Simulation summary

crystal & symmetry & theory & remark & result \\
\hline
Hf$_{3}$N$_{2}$Si$_{2}$Zr & Pm & PBE & - & conventional cell volume (8 atoms) 120.4 Å³; volume per atom 15.05 Å³ \\
Ge$_{7}$Se$_{8}$Sn & Cm & LDA & - & unit cell volume 712.6 Å³; number of formula units Z 2 \\
GeRh$_{2}$Zr & Cmcm & r²SCAN & - & unit cell volume (Z = 4) 256.2 Å³; volume per atom 16.01 Å³ \\
Ru3Cu & Pmm2 & PBEsol & - & unit cell volume 51.90 Å³; number of formula units Z 1; volume per atom 12.97 Å³ \\
BiSc$_{4}$Se$_{3}$ & Cmmm & PBEsol & - & conventional cell volume (16 atoms) 339.4 Å³ \\
AsBiOSr$_{4}$ & I4mm & r²SCAN & - & unit cell volume 418.9 Å³; number of atoms in the cell 14; volume per atom 29.92 Å³ \\
beta-As$_{2}$Mg$_{3}$ & P$\bar{3}$m1 & WC & - & volume of the conventional unit cell 107.3 Å³; number of formula units Z 1 \\
C$_{12}$HgLi & P6/mmm & r²SCAN & doubtful: it relaxed to a cell whose proportions differ from the given one's by over 8% & conventional cell volume 168.1 Å³; number of formula units Z 1 \\
FeIrRuTa & Pmmm & r²SCAN & - & unit cell volume 57.48 Å³; number of formula units Z 1 \\
AgAlAu$_{4}$ & C2/m & r²SCAN & - & volume of the unit cell 204.2 Å³; number of formula units Z 2 \\
Al$_{3}$C$_{3}$Sc & P6$_{3}$/mmc & r²SCAN & - & unit cell volume 162.0 Å³; number of formula units Z 2 \\
Cr$_{2}$MgO$_{4}$ & Cmc2$_{1}$ & rigid-ion Morse (force field) & - & conventional cell volume (Z = 4) 267.3 Å³ \\
HgTe$_{2}$Zn & P6$_{3}$mc & PET-OMAD-S (machine-learned potential) & - & volume of the conventional unit cell 249.8 Å³; number of atoms in the cell 8; volume per atom 31.23 Å³ \\
ω-Zr & P6/mmm & PBEsol & - & cell volume (3 atoms) 66.59 Å³ \\
MgO$_{2}$Zn & Cm & PBEsol & - & cell volume V 94.85 Å³; number of formula units Z 2 \\
inverse Heusler CoFe$_{2}$Ge & - & MACE-MPA-0 (machine-learned potential) & - & volume of the conventional unit cell 189.5 Å³; number of atoms in the cell 16; volume per atom 11.84 Å³ \\
AcAlF$_{6}$ & R$\bar{3}$m & r2SCAN0 & - & cell volume V (hexagonal axes) 289.0 Å³; number of atoms in the cell 24 \\
Cu$_{2}$TaTi & Pmm2 & optB86b-vdW & - & volume of the conventional unit cell (Z = 1) 58.66 Å³; volume per atom 14.67 Å³ \\
C$_{2}$TaTi & R3m & PBE & - & unit cell volume (hexagonal axes) 164.3 Å³; number of atoms in the cell 12 \\
N$_{2}$SiZn & R3m & PBEsol & - & cell volume V (hexagonal axes) 125.8 Å³; number of formula units Z 3; volume per atom 10.49 Å³ \\
wurtzite CdO & - & MACE-MPA-0 (machine-learned potential) & - & cell volume V 68.14 Å³; number of atoms in the cell 4 \\
Al$_{4}$CuPd$_{2}$ & P4/mmm & r2SCAN+rVV10 & - & unit-cell volume 105.0 Å³; number of atoms in the cell 7; volume per atom 15.00 Å³ \\
K2CuV2O8 & P21 & r2SCAN+U & - & volume of the unit cell (26 atoms) 404.0 Å³ \\
Pb2SbVO6 & Amm2 & PBEsol & - & cell volume V 257.8 Å³; number of formula units Z 2 \\